First-principles data

* C$_{18}$H$_{19}$N (C2, #5): HSE06 calculated least direct gap 4.18 eV, calculated band gap with spin-orbit coupling 4.13 eV
* Cs$_{3}$CuO$_{3}$ (P$\bar{1}$, #2): r2SCAN calculated least direct gap 1.42 eV, calculated band gap with spin-orbit coupling 1.36 eV
* CuAlGeTe$_{4}$ (I$\bar{4}$, #82): HSE06 calculated least direct gap 1.46 eV, calculated band gap with spin-orbit coupling 0.71 eV, density 5.37 g/cm³, energy above competing phases 6 meV/atom
* Rb$_{2}$KZrSeClF$_{4}$ (P4mm, #99): HSE06 calculated least direct gap 4.88 eV, calculated band gap with spin-orbit coupling 4.74 eV